Q: What does PBEsol give for CNVW [Amm2, No. 38] (on the lattice of NbWCN)?
A: The density of states within about 0.2 eV of the Fermi energy is 0.159 states/eV per atom.